Simulation summary

[DFT (r2SCAN)] Cr3S4 in Fd-3m: average partial charge on chromium by Bader partitioning = 1.33 e, average partial charge on sulfur by Bader partitioning = -1.00 e
[DFT (r2SCAN)] Ca3NiGe3 in C2/m: average partial charge on calcium by Bader partitioning = 1.35 e, average partial charge on nickel by Bader partitioning = -0.55 e, average partial charge on germanium by Bader partitioning = -1.16 e
[r²SCAN+rVV10] Zr2HgI4 in C2/m: average partial charge on mercury by Bader partitioning = -0.01 e, average partial charge on zirconium by Bader partitioning = 1.25 e, average partial charge on iodine by Bader partitioning = -0.62 e
[DFT (r2SCAN)] InPtEu in Pnma: average partial charge on europium by Bader partitioning = 1.33 e, average partial charge on platinum by Bader partitioning = -1.57 e, average partial charge on indium by Bader partitioning = 0.24 e
[DFT (r2SCAN)] Ru4Y3Ge13 in Pm-3n: average partial charge on yttrium by Bader partitioning = 1.74 e, average partial charge on ruthenium by Bader partitioning = -0.81 e, average partial charge on germanium by Bader partitioning = -0.15 e
[r²SCAN+rVV10] SnCa3I8 in R-3m: average partial charge on calcium by Bader partitioning = 1.52 e, average partial charge on tin by Bader partitioning = 0.96 e, average partial charge on iodine by Bader partitioning = -0.69 e
[DFT (r2SCAN)] Zr5Hf2Sc in I4/mmm: average partial charge on scandium by Bader partitioning = 1.18 e, average partial charge on hafnium by Bader partitioning = -0.74 e, average partial charge on zirconium by Bader partitioning = 0.06 e
[DFT (r2SCAN)] SnRb2O2 in P-1: average partial charge on rubidium by Bader partitioning = 0.81 e, average partial charge on tin by Bader partitioning = 1.13 e, average partial charge on oxygen by Bader partitioning = -1.38 e
[DFT (r2SCAN)] ZnMn2N in R3m: average partial charge on manganese by Bader partitioning = 0.91 e, average partial charge on zinc by Bader partitioning = -0.25 e, average partial charge on nitrogen by Bader partitioning = -1.58 e
[DFT (r2SCAN)] Ba2MgPt3Sn4 in P-4m2: average partial charge on barium by Bader partitioning = 1.27 e, average partial charge on magnesium by Bader partitioning = 1.47 e, average partial charge on platinum by Bader partitioning = -1.34 e, average partial charge on tin by Bader partitioning = 0.00 e
[r²SCAN+rVV10] RbAs in P2_12_12_1: average partial charge on rubidium by Bader partitioning = 0.74 e, average partial charge on arsenic by Bader partitioning = -0.74 e
[r²SCAN+rVV10] HgCu2GeTe2Se2 in C2: average partial charge on copper by Bader partitioning = 0.32 e, average partial charge on mercury by Bader partitioning = 0.27 e, average partial charge on germanium by Bader partitioning = 0.68 e, average partial charge on tellurium by Bader partitioning = -0.23 e, average partial charge on selenium by Bader partitioning = -0.57 e
[DFT (r2SCAN)] InCuSc in P-6m2: average partial charge on scandium by Bader partitioning = 1.52 e, average partial charge on copper by Bader partitioning = -0.74 e, average partial charge on indium by Bader partitioning = -0.78 e
[r²SCAN+U] Ca2WMoO6 in P21/c: average partial charge on calcium by Bader partitioning = 1.60 e, average partial charge on tungsten by Bader partitioning = 2.84 e, average partial charge on molybdenum by Bader partitioning = 1.98 e, average partial charge on oxygen by Bader partitioning = -1.34 e
[r²SCAN+U] BiMn2O6As in Pnma: average partial charge on bismuth by Bader partitioning = 1.91 e, average partial charge on manganese by Bader partitioning = 1.56 e, average partial charge on arsenic by Bader partitioning = 2.82 e, average partial charge on oxygen by Bader partitioning = -1.31 e
[r²SCAN+rVV10] UKRb2Se4 in P2/m: average partial charge on rubidium by Bader partitioning = 0.79 e, average partial charge on potassium by Bader partitioning = 0.78 e, average partial charge on uranium by Bader partitioning = 2.02 e, average partial charge on selenium by Bader partitioning = -1.10 e
[DFT (r2SCAN)] SrB4Se7 in Pmn2_1: average partial charge on strontium by Bader partitioning = 1.58 e, average partial charge on boron by Bader partitioning = 0.80 e, average partial charge on selenium by Bader partitioning = -0.68 e
[r²SCAN+U] FeLi2P2O7 in P2_1: average partial charge on lithium by Bader partitioning = 0.91 e, average partial charge on iron by Bader partitioning = 1.56 e, average partial charge on phosphorus by Bader partitioning = 3.88 e, average partial charge on oxygen by Bader partitioning = -1.59 e
[DFT (r2SCAN)] Pd7La3Sb4 in C2/m: average partial charge on lanthanum by Bader partitioning = 1.59 e, average partial charge on palladium by Bader partitioning = -0.55 e, average partial charge on antimony by Bader partitioning = -0.24 e
[DFT (r2SCAN)] MgNaRbP2O7 in Cmc2_1: average partial charge on rubidium by Bader partitioning = 0.91 e, average partial charge on sodium by Bader partitioning = 0.90 e, average partial charge on magnesium by Bader partitioning = 1.78 e, average partial charge on phosphorus by Bader partitioning = 3.87 e, average partial charge on oxygen by Bader partitioning = -1.62 e
[r²SCAN+rVV10] Sn2Rb2S5 in C2/c: average partial charge on rubidium by Bader partitioning = 0.82 e, average partial charge on tin by Bader partitioning = 1.61 e, average partial charge on sulfur by Bader partitioning = -0.97 e
[r²SCAN+rVV10] indium selenide bromide in P2_1/c: average partial charge on indium by Bader partitioning = 1.29 e, average partial charge on selenium by Bader partitioning = -0.70 e, average partial charge on bromine by Bader partitioning = -0.60 e
[DFT (r2SCAN)] Pd8Mn2Ta in C2/m: average partial charge on tantalum by Bader partitioning = 1.65 e, average partial charge on manganese by Bader partitioning = 0.87 e, average partial charge on palladium by Bader partitioning = -0.42 e
[DFT (r2SCAN)] InZn2Pd8 in Immm: average partial charge on palladium by Bader partitioning = -0.23 e, average partial charge on zinc by Bader partitioning = 0.51 e, average partial charge on indium by Bader partitioning = 0.85 e